compound & symmetry & method & result \\
\hline
CsRbUSe$_{3}$ & C2/c, No. 15 & r2SCAN+rVV10 & first-neighbor distance r(U–Se) 2.66 Å; first-neighbor distance r(Rb–Se) 3.26 Å; first-neighbor distance r(Cs–Se) 3.81 Å \\
Cu5Ag2 & C2/m & DFT (r2SCAN) & Cu–Cu nearest-neighbor distance 2.47 Å; first-neighbor distance r(Cu–Ag) 2.67 Å \\
FrTiPo$_{2}$ & C2/c, No. 15 & r2SCAN+rVV10 & first-neighbor distance r(Ti–Po) 2.75 Å; first-neighbor distance r(Fr–Po) 4.02 Å \\
Sr2BiFeO6 & P21/c & r2SCAN+U & first-neighbor distance r(Fe–O) 2.01 Å; first-neighbor distance r(Bi–O) 2.10 Å; first-neighbor distance r(Sr–O) 2.53 Å \\
MnOF & C2/m & r2SCAN+U & first-neighbor distance r(Mn–O) 1.86 Å; first-neighbor distance r(Mn–F) 1.94 Å \\
La$_{3}$PdSn$_{2}$ & Pnma, No. 62 & DFT (r2SCAN) & first-neighbor distance r(Pd–Sn) 2.85 Å; first-neighbor distance r(La–Pd) 3.12 Å \\
Ba$_{2}$In$_{15}$Bi$_{2}$ & R$\bar{3}$m, No. 166 & DFT (r2SCAN) & In–In nearest-neighbor distance 3.08 Å; first-neighbor distance r(In–Bi) 3.19 Å; first-neighbor distance r(Ba–In) 3.69 Å \\
YScCu$_{4}$ & F$\bar{4}$3m, No. 216 & DFT (r2SCAN) & Cu–Cu nearest-neighbor distance 2.54 Å; first-neighbor distance r(Sc–Cu) 3.00 Å; first-neighbor distance r(Y–Cu) 3.00 Å \\
Cs$_{2}$LiGaAs$_{2}$ & Ibam, No. 72 & r2SCAN+rVV10 & first-neighbor distance r(Ga–As) 2.54 Å; first-neighbor distance r(Li–As) 2.76 Å; first-neighbor distance r(Cs–As) 3.53 Å \\
GaSnBrCl2 & P21/m & r2SCAN+rVV10 & first-neighbor distance r(Sn–Cl) 2.65 Å; first-neighbor distance r(Ga–Cl) 2.66 Å; first-neighbor distance r(Sn–Br) 2.89 Å \\
K2Pu2I2Cl5 & I4/mmm & r2SCAN+rVV10 & first-neighbor distance r(Pu–Cl) 2.74 Å; first-neighbor distance r(Pu–I) 3.18 Å; first-neighbor distance r(K–Cl) 3.42 Å \\
CuMgMn$_{4}$O$_{8}$ & P1, No. 1 & r2SCAN+U & first-neighbor distance r(Mn–O) 1.89 Å; first-neighbor distance r(Cu–O) 1.92 Å; first-neighbor distance r(Mg–O) 1.95 Å \\
CoFe(PO$_{4}$)$_{2}$ & P1, No. 1 & r2SCAN+U & first-neighbor distance r(P–O) 1.51 Å; first-neighbor distance r(Co–O) 1.87 Å; first-neighbor distance r(Fe–O) 1.90 Å \\
YICl2 & C2/m & r2SCAN+rVV10 & first-neighbor distance r(Y–Cl) 2.64 Å; first-neighbor distance r(Y–I) 3.02 Å \\
Ba$_{2}$Pt$_{2}$GaSn$_{3}$ & Cm, No. 8 & DFT (r2SCAN) & first-neighbor distance r(Pt–Ga) 2.61 Å; first-neighbor distance r(Pt–Sn) 2.72 Å; first-neighbor distance r(Ba–Pt) 3.40 Å; first-neighbor distance r(Ba–Ga) 3.49 Å \\
ZnMnSnO$_{4}$ & P4$_{1}$22, No. 91 & r2SCAN+U & first-neighbor distance r(Zn–O) 1.98 Å; first-neighbor distance r(Sn–O) 2.04 Å; first-neighbor distance r(Mn–O) 2.12 Å \\